Calculated properties

Ni₂PtCu₂Al₅ intermetallic (space group P4/mmm, tetragonal)
functional: r²SCAN
magnetic moment: 0.00 μB per formula unit

W₃Sb₂O₁₂ (space group R32, rhombohedral)
functional: r2SCAN+U+rVV10
magnetic moment: 0.00 μB per formula unit

SrCuMnAs2 (space group I-4m2)
functional: LAK
magnetic moment: 4.0 μB per formula unit

Ni5Cu (space group P-6m2)
functional: vdW-DF2
remark: other calculations of this phase find no net moment
magnetic moment: 2.46 μB per formula unit

UBr₃Cl (space group Imm2, orthorhombic)
functional: r2SCAN+rVV10
remark: the magnetic order is undecided
magnetic moment: 2.0 μB per formula unit

WP2Se7 (space group P21)
functional: r2SCAN+rVV10
magnetic moment: 0.00 μB per formula unit

VTaO₄ (vanadium tantalum oxide) (space group Pmn2₁, orthorhombic)
functional: PBE
remark: another spin order may be lower
magnetic moment: 1.99 μB per formula unit

BaCuThPS₂ (space group Cmcm, orthorhombic)
functional: HSE06
magnetic moment: 0.00 μB per formula unit